Calculated properties

Compound	Space group	Method	Magnetic-ion contribution to the states at the poorer edge of that gap [%]
Ni3TeO6	R3, rhombohedral	PBEsol+DMFT at 600 K	0.0